{"formula": "zinc-blende cadmium telluride", "sg": "F-43m, No. 216", "case": "Ag on the Cd site paired with As on the Te site", "xc": "HSE06", "remark": "the host may rearrange around As_Te(+1)", "binding energy of the complex for p-type limit, E_F = E_v (energy released on pairing) [eV]": 0.89}
{"formula": "film of NiAl (110) [Pm-3m] on ZrOS (110) [P2₁3]", "xc": "r²SCAN+rVV10", "shortest interatomic distance across the interface [Å]": 1.90, "interfacial dipole energy [eV]": 0.40}
{"formula": "rock-salt lithium hydride", "case": "Cr on the Li site, under the most favorable growth conditions for the defect", "xc": "r²SCAN with HSE06 band edges", "formation energy E_f of the defect with charge +5 for a Fermi level at the top of the valence band [eV]": -4.38, "formation energy E_f of the defect with charge +4 for a Fermi level at the top of the valence band [eV]": -4.22, "formation energy E_f of the defect with charge +3 for a Fermi level at the top of the valence band [eV]": -3.77, "formation energy E_f of the defect with charge +2 for a Fermi level at the top of the valence band [eV]": -3.55, "formation energy E_f of the defect with charge +1 for a Fermi level at the top of the valence band [eV]": -1.23, "formation energy E_f of the defect with charge 0 for a Fermi level at the top of the valence band [eV]": 1.86}
{"formula": "film of Ca₃GeO (001) [Imma] on ScAuSn (110) [F-43m]", "xc": "r²SCAN+rVV10", "work of separation W_sep [J m-2]": 1.70, "shortest interatomic distance across the interface [Å]": 2.88, "interfacial dipole energy [eV]": -2.00}
{"formula": "potassium molybdenum hydride K₂MoH₇", "sg": "C2/c, No. 15", "xc": "r²SCAN", "electric field gradient (EFG) V_zz at potassium nuclei [×10²¹ V/m²]": 1.04, "η of the EFG at K": 0.61, "magnitude of C_Q(K) [MHz]": 1.51, "frequency of the uppermost K NQR line [MHz]": 0.802, "electric field gradient (EFG) V_zz at molybdenum nuclei [×10²¹ V/m²]": 13.7, "η of the EFG at Mo": 0.14}
{"formula": "Nb2MoRu4Ag", "sg": "P4/mmm", "case": "-3% biaxial strain in the (001) plane, other dimensions held", "xc": "LDA (VWN)", "theoretical electronic band gap [eV]": 0.00}
{"formula": "Zr₂SeS₃", "sg": "Pmn2₁, No. 31", "xc": "HSE06 + SOC", "σ_aa/τ at zero doping and T = 900 K [×10¹⁸ per Ω m s]": 0.0023, "relaxation-time-normalized electrical conductivity of the undoped crystal parallel to the b axis at 900 K [×10¹⁸ per Ω m s]": 0.0020, "σ_c/τ (undoped, 900 K) [×10¹⁸ per Ω m s]": 0.00089}
{"formula": "cesium lanthanum scandium sulfide Cs₃LaSc₂S₆", "sg": "Cm, No. 8", "xc": "HSE06", "formation energy [eV per atom]": -1.92}
{"formula": "V-Mo-Pd compound V₂MoPd", "sg": "P4/nmm, No. 129", "xc": "r²SCAN", "elastic constant C11 [GPa]": 334, "elastic constant C12 [GPa]": 165, "elastic constant C13 [GPa]": 156, "elastic constant C33 [GPa]": 283, "elastic constant C44 [GPa]": 29.3, "elastic constant C66 [GPa]": 62.9}
{"formula": "indium gallium phosphide In₇GaP₈", "sg": "F-43m, No. 216", "case": "electrons as charge carriers", "xc": "r²SCAN + SOC", "thermoelectric power at 600 K and a carrier density of 1e+18 cm⁻³ [μV/K]": -289, "thermoelectric power at 600 K and a carrier density of 1e+19 cm⁻³ [μV/K]": -123, "thermoelectric power at 600 K and a carrier density of 1e+20 cm⁻³ [μV/K]": -47}
{"formula": "calcium indium oxide Ca₃In₂O₆", "sg": "I4/mmm, No. 139", "case": "at 6 GPa", "xc": "r²SCAN", "volume change [%]": -4.638}
{"formula": "FeCoIr2", "sg": "I-4m2", "xc": "r²SCAN + SOC", "spin magnetization μ₀M [T]": 1.07}
{"formula": "Cu₂AlBSe₄", "sg": "I-4, No. 82", "xc": "r²SCAN", "temperature coefficient of the valence band edge at 300 K (fixed lattice) [meV/K]": -0.02, "zero-point renormalization of the valence band maximum at fixed lattice parameters [meV]": 17, "phonon-induced shift of the valence band top at T = 300 K in a fixed cell [meV]": 8}
{"formula": "LiNi₂P₃O₁₀", "sg": "P2₁/m, No. 11", "xc": "r²SCAN+U", "elastic constant C46 [GPa]": 8.0}
{"formula": "Pd2B on InGaAs2(001)", "xc": "r²SCAN", "areal energy density of the interface [J m-2]": 0.47}
{"formula": "EuZnSbF", "case": "slab model of the (100) surface, approx. thickness 8 Å, P instead of the outermost Sb", "xc": "PBEsol", "EA [eV]": 2.27}
{"formula": "niobium titanium nitride NbTiN", "sg": "P4/nmm, No. 129", "xc": "r²SCAN", "elastic stiffness coefficient c33 [GPa]": 261.4, "elastic stiffness coefficient c44 [GPa]": 53.90, "ν_VRH": 0.320, "longitudinal sound speed in the polycrystalline material [km s⁻¹]": 7.008, "isotropic aggregate V_S [km s⁻¹]": 3.603, "Debye temperature Θ_D from the average sound velocity [K]": 510.9}
{"formula": "lutetium indium gallium nitride Lu₂InGa₂N₅", "sg": "I4mm, No. 107", "xc": "r²SCAN", "harmonic mean of the directional hole effective masses [mₑ]": 0.357, "median optical transition energy [eV]": 5.644}
{"formula": "CdHg3Te4", "sg": "Amm2", "case": "+5.4% shear strain between [001] and [100]", "xc": "Stillinger-Weber (force field)", "lowest optical-branch frequency at the BZ center (negative for an imaginary mode) [cm^-1]": 39.41}
{"formula": "yttrium magnesium scandium selenide Y₃MgSc₃Se₈", "sg": "R-3m, No. 166", "xc": "r²SCAN", "real permittivity ε′ at 633 nm": 0.61, "absorptive part ε_2 of the complex permittivity for 633 nm light": 1.8}
{"formula": "SrPb5Te6", "sg": "C2/m", "case": "-3% biaxial strain in the (001) plane", "xc": "MS1", "theoretical E_g (direct) [eV]": 0.963}
{"formula": "samarium silver silicide SmAg₂Si₂", "sg": "I4/mmm, No. 139", "xc": "r²SCAN", "elastic constant C11 [GPa]": 175, "elastic constant C12 [GPa]": 60.6, "elastic constant C13 [GPa]": 73.8, "elastic constant C33 [GPa]": 179, "elastic constant C44 [GPa]": 75.1, "elastic constant C66 [GPa]": 55.3}
{"formula": "nickel titanium fluoride NiTiF₆", "sg": "Fm-3m, No. 225", "xc": "r²SCAN+U", "DOS effective mass m_d* of the conduction band [mₑ]": 37, "conduction band effective density of states N_c at 300 K [per cm³]": 5.6e+21, "ΔE to next CB (same spin) [eV]": 0.00, "hole effective mass m_h* [mₑ]": 12, "hole density-of-states effective mass [mₑ]": 30, "300 K effective density of valence-band states N_V [per cm³]": 4.1e+21}
{"formula": "potassium manganese oxide K₄Mn₂O₇", "sg": "C2/m, No. 12", "xc": "r²SCAN+U", "formation energy [eV per atom]": -1.76}
{"formula": "kesterite Ag₂ZnSiSe₄", "xc": "r²SCAN", "single-axis r.m.s. amplitude of vibration of Si at 0 K [pm]": 4.9, "single-axis r.m.s. amplitude of vibration of Si at 300 K [pm]": 10.3, "single-axis r.m.s. amplitude of vibration of Zn at 0 K [pm]": 5.1, "single-axis r.m.s. amplitude of vibration of Zn at 300 K [pm]": 13.4, "single-axis r.m.s. amplitude of vibration of Se at 0 K [pm]": 4.6, "single-axis r.m.s. amplitude of vibration of Se at 300 K [pm]": 12.6}
{"formula": "BaTeS₂", "sg": "Imm2, No. 44", "xc": "r²SCAN+rVV10", "shear modulus of elasticity [GPa]": 11.7, "Young's modulus E [GPa]": 30.7, "negative ratio of transverse to axial strain": 0.31, "mass density [g cm⁻³]": 4.49, "inverse volume compressibility [GPa]": 24.8, "Ranganathan–Ostoja-Starzewski anisotropy index": 3.6}
{"formula": "Hf2PdAg", "sg": "Fm-3m", "xc": "PBEsol", "mean atomic volume [Å3/atom]": 18.3}
{"formula": "lutetium copper oxide LuCuO₃", "sg": "Pnma, No. 62", "xc": "r²SCAN", "elastic constant C44 [GPa]": 85.5, "elastic constant C55 [GPa]": 64.9, "elastic constant C66 [GPa]": 77.8}
{"formula": "Ba2PtHgN", "sg": "P4/mmm", "xc": "r²SCAN+SOC", "DOS within ~0.2 eV of E_F [states/eV per atom]": 0.684}
{"formula": "antiperovskite Er₃AlC", "xc": "r²SCAN", "CIELAB lightness": 73, "redness (a*)": 0.00, "yellowness (b*)": -6, "CIELAB chroma C*": 6}
{"formula": "HfRh", "sg": "Pm-3m", "xc": "PBEsol+DMFT", "largest long-lived d-shell local moment in the paramagnetic state [μ_B]": 0.081, "maximum instantaneous local moment of a d shell [μ_B]": 1.229, "quasi-particle mass in units of the bare band mass": 1.071}
{"formula": "NiPt6Al2", "sg": "Fmmm", "xc": "r²SCAN", "n(Ni 3d) per atom summed over filled states": 8.8, "barycentre of the filled part of the Ni 3d band referenced to the Fermi energy [eV]": -1.91, "n(Pt 5d) per atom summed over filled states": 9.0, "barycentre of the filled part of the Pt 5d band referenced to the Fermi energy [eV]": -3.55, "n(Al 3p) per atom summed over filled states": 2.2, "barycentre of the filled part of the Al 3p band referenced to the Fermi energy [eV]": -5.05}